{"compound": "WSSe", "space_group": "P-3m1", "system": "sheet, 1 layer", "method": "LDA", "cleaving energy [J/m^2]": 0.21}
{"compound": "3R-tungsten disulfide", "system": "two-dimensional (2D) nanosheet, 3 layers", "method": "SevenNet-l3i5+D3(BJ) (machine-learned potential)", "cleaving energy [J/m^2]": 0.57}
{"compound": "GaAlO3", "space_group": "R3m", "system": "two-dimensional (2D) nanosheet, 2 layers", "method": "PBE+D3(BJ)", "cleaving energy [J/m^2]": 0.96}
{"compound": "MoVS4", "space_group": "Pmma", "system": "two-dimensional (2D) nanosheet, 1 layer", "method": "PBE+D3(BJ)", "cleaving energy [J/m^2]": 0.58}
{"compound": "NbS2Br2", "space_group": "P-1", "system": "sheet, 2 layers", "method": "SevenNet-l3i5+D3(BJ) (machine-learned potential)", "cleaving energy [J/m^2]": 0.28}
{"compound": "MoSTe", "space_group": "P6_3mc", "system": "two-dimensional (2D) nanosheet, 2 layers", "method": "r2SCAN+D3(BJ)", "cleaving energy [J/m^2]": 0.66}
{"compound": "MoSSe", "space_group": "P-3m1", "system": "two-dimensional (2D) nanosheet, 1 layer", "method": "PBE+D3(BJ)", "cleaving energy [J/m^2]": 0.54}
{"compound": "Ga2TeSe", "space_group": "Cm", "system": "two-dimensional (2D) nanosheet, 1 layer", "method": "PBE+D3(BJ)", "cleaving energy [J/m^2]": 0.31}
{"compound": "CdI2-type hafnium diselenide", "system": "two-dimensional (2D) nanosheet, 2 layers", "method": "rVV10", "cleaving energy [J/m^2]": 0.40}
{"compound": "Sn3ZnO4", "space_group": "Pmm2", "system": "sheet, 1 layer", "method": "LDA", "cleaving energy [J/m^2]": 0.34}
{"compound": "rhombohedral bismuth telluride", "space_group": "R-3m", "system": "two-dimensional (2D) nanosheet, 2 layers", "method": "CHGNet 0.3.0+D3(BJ) (machine-learned potential)", "cleaving energy [J/m^2]": 0.36}
{"compound": "SnSSe", "space_group": "P3m1", "system": "two-dimensional (2D) nanosheet, 3 layers", "method": "BLYP+D3", "cleaving energy [J/m^2]": 0.44}